Computed values

Crystal, Space group, Case, Functional, Remark, Result, lab value
Cu2CdSiSe4, I-42m, -, DFT (r2SCAN), -, mean atomic volume 22.4 Å3/atom, -
BiAl3Te6, P-31m, -, r²SCAN+rVV10, -, formation energy -0.41 eV atom⁻¹, -
NiPdZn2As2, P-4m2, uniaxial strain ∥ [100]: +0.75%, PET-OMat-S (machine-learned potential), -, mean atomic volume 16.7 Å3/atom, -
CdInSbS, R3m, -, r²SCAN+rVV10, -, G 19.2 GPa; Young modulus 51.0 GPa; Poisson's ratio (μ) 0.33; ρ 5.28 g cm⁻³; bulk modulus B 50.1 GPa; universal anisotropy index A^U 1.1, -
barium metatantalate, P-31m, -, DFT (r2SCAN), -, energy above the convex hull 17 meV per atom; cohesive energy Ec 7.15 eV atom⁻¹; ρ 7.02 g cm⁻³; formation energy with SOC -3.263 eV atom⁻¹, "BaTa2O6 (hexagonal, P6/mmm): density 7.65 g/cm³ (experimental density)"
In6MoO12, R-3, conduction electrons, HSE06 + SOC, -, Seebeck coefficient S at T = 600 K and doping concentration 1e+18 cm⁻³ -774 μV K⁻¹; Seebeck coefficient S at T = 600 K and doping concentration 1e+19 cm⁻³ -576 μV K⁻¹; Seebeck coefficient S at T = 600 K and doping concentration 1e+20 cm⁻³ -377 μV K⁻¹; Seebeck coefficient S at T = 600 K and doping concentration 1e+21 cm⁻³ -177 μV K⁻¹, -
C6H10CdN4O8S2, P21/c, -, hybrid DFT (HSE06), -, theoretical bandgap in the monolayer limit 5.99 eV, -
Cs2PbGe(112) surface, I41cd, -, DFT (r2SCAN), may be polar, E_surf 0.22 J/m², -